Computed values

r²SCAN run on La2SF4 in R-3m finished: first moment of the normalized lanthanum partial phonon density of states = 131 cm^-1, first moment of the normalized sulfur partial phonon density of states = 200 cm^-1, first moment of the normalized fluorine partial phonon density of states = 269 cm^-1
r2SCAN+U run on ordered Na0.5Li0.5TiO2 in P1 finished: electron DOS effective mass = 1.7 m₀, electron effective density of states (Nc) at 300 K = 5.5e+19 per cm³, CB1–CB2 separation within the CBM spin channel = 0.60 eV, m_h = 10 m₀, hole DOS mass m_dh = 9.3 m₀, effective density of states in the valence band at 300 K = 7.1e+20 per cm³
r²SCAN run on Mg-Nb-Os-Ga compound MgNbOsGa in F-43m, Ca dopant on a Mg site (Ca_Mg), 1 in 8 finished: cell length a = 6.298 Å, average nearest-neighbor distance at the 8-coordinate dopant site = 2.772 Å, relative change in volume per atom = 1.230 %
GGA-PBEsol run on Li10N3Br in P-6m2, +2% biaxial strain in the (0001) plane finished: computed minimum vertical band gap = 1.774 eV
r²SCAN run on zirconium silver arsenide (Zr6AgAs2) in P-62m finished: real part of the dielectric function at 633 nm = 0.95, dielectric loss factor ε″ at 633 nm wavelength = 24
r²SCAN run on TiB in Pnma finished: r2SCAN square-wire resistivity ρ (w = 8 nm, T = 300 K, any SOC correction included) = 14.7 micro-ohm cm, electron Drude lifetime τ_D at T = 300 K from r2SCAN, with spin–orbit correction if any = 15.5 fs, r2SCAN Ziman electron-phonon resistivity at 77 K, SOC-corrected where applicable = 0.73 micro-ohm cm, plasma frequency (r2SCAN, with any SOC correction) = 4.48 eV, r2SCAN phonon-limited temperature coefficient of resistivity α at 300 K with any correction for spin-orbit coupling = 0.467 % per K, resistivity anisotropy ρ_max/ρ_min (r2SCAN, with any spin-orbit correction) = 2.56
r²SCAN run on Ni-Sn compound Ni5Sn in C2/m finished: Fermi-level DOS including spin-orbit effects = 1.02 per eV per atom
r²SCAN run on CdBO2(OH) in P2_1/c finished: electron DOS effective mass = 0.45 m₀, electron effective density of states (Nc) at 300 K = 7.5e+18 per cm³, spacing of the two lowest CBs = 1.78 eV, m_h = 2.1 m₀, hole DOS mass m_dh = 3.1 m₀, effective density of states in the valence band at 300 K = 1.4e+20 per cm³
r²SCAN run on gold tin antimonide (Au4Sn3Sb) in I4/mmm finished: V/N = 23.1 A^3/atom
HSE run on strontium vanadium chloride (Sr2VCl6) in P2_1/c finished: computed minimum direct energy gap = 4.45 eV
r2SCAN+rVV10 run on BaSrMgSbAs in Cmc21 finished: √⟨u²⟩ per Cartesian component for Ba at 298 K = 0.107 Å, √⟨u²⟩ per Cartesian component for Sr at 298 K = 0.113 Å, √⟨u²⟩ per Cartesian component for Mg at 298 K = 0.112 Å, √⟨u²⟩ per Cartesian component for Sb at 298 K = 0.099 Å, √⟨u²⟩ per Cartesian component for As at 298 K = 0.105 Å
r²SCAN run on Sr-In compound Sr3In11 in Immm finished: real part of the dielectric function at 633 nm = -7.8, dielectric loss factor ε″ at 633 nm wavelength = 27